Computed values

Cu2CoO4 in Fd-3m by hybrid DFT (HSE06) => size of the largest magnetic moment inside any cobalt atomic sphere 2.35 μB, size of the largest magnetic moment inside any copper atomic sphere 1.06 μB, size of the largest magnetic moment inside any oxygen atomic sphere 0.38 μB
Cs2WBr2F4 in I4/mmm by hybrid DFT (HSE06) => size of the largest magnetic moment inside any tungsten atomic sphere 0.88 μB
Cs3Ni2Cl8 in C2 by hybrid DFT (HSE06) => size of the largest magnetic moment inside any nickel atomic sphere 1.79 μB, size of the largest magnetic moment inside any chlorine atomic sphere 0.13 μB
Rb<sub>3</sub>Cu<sub>2</sub>NiF<sub>9</sub> in P-3m1, no. 164 by hybrid DFT (HSE06) => size of the largest magnetic moment inside any nickel atomic sphere 1.75 μB, size of the largest magnetic moment inside any copper atomic sphere 0.85 μB